Computed values

Q: What does r2SCAN give for ZnScF5 [#15]?
A: The energy above the hull (EAH) is 63 meV atom⁻¹, the atomisation energy per atom is 4.89 eV per atom and the calculated density is 3.63 g cm⁻³.

Task: estimate the r2SCAN result for YbLuRh4 [#216].
Answer: shortest Rh–Rh bond length 2.63 angstrom, shortest Lu–Rh distance 3.08 angstrom and shortest Yb–Rh distance 3.08 angstrom